r2SCAN meta-GGA run on Ca2Cl2CuO2 (space group I4/mmm) finished: volume of the conventional unit cell (Z = 2) = 224.7 Å³
r2SCAN+rVV10 run on Ta5O7 (space group P4/mmm) finished: volume of the conventional unit cell (Z = 1) = 144.2 Å³